Computed values

MS-PBEl run on Lu-Zr-Zn-Cd compound LuZrZnCd [I4/mmm] finished: unit cell volume (Z = 4) = 340.0 Å³
PBEsol run on Y₂Ni₃InGe₄ (yttrium nickel indium germanide) [P4̄m2] finished: unit cell volume (Z = 1) = 168.0 Å³
r2SCAN run on NaBC [P6₃/mmc] finished: unit cell volume (Z = 2) = 56.70 Å³
HSE06 run on Co₃PtN (cobalt platinum nitride) [Pm3̄m] finished: unit cell volume = 55.94 Å³, number of atoms in the cell = 5
r2SCAN run on Sr₂CrNbO₆ (strontium chromium niobium oxide) [C2/m] (remark: not the ground state) finished: unit cell volume (Z = 2) = 244.7 Å³
WC run on LiAg₂InCl₆ (lithium silver indium chloride) [R3] finished: unit cell volume (hexagonal axes) = 653.7 Å³, number of atoms in the cell = 30
SevenNet-l3i5+D3(BJ) (machine-learned potential) run on C₆H₉GaF₃NO [P2₁/c] finished: unit cell volume = 818.8 Å³, number of atoms in the cell = 84, volume per atom = 9.748 Å³
PET-OMat-S (machine-learned potential) run on Ta4FePt [P4/mcc] finished: unit cell volume = 201.2 Å³, number of formula units Z = 2
PBEsol+D3(BJ) run on CdZnSeTe [Pmm2] finished: unit cell volume (4 atoms) = 107.6 Å³
PBE run on TbDy2O3Cl3 [Cmme] finished: unit cell volume = 620.6 Å³, number of atoms in the cell = 36
r2SCAN run on Fr2HfF6 [P-3m1] finished: unit cell volume = 185.9 Å³, number of formula units Z = 1, volume per atom = 20.66 Å³
PBE run on Ga₂AlP₂N [P3m1] finished: unit cell volume = 103.8 Å³, number of formula units Z = 1, volume per atom = 17.30 Å³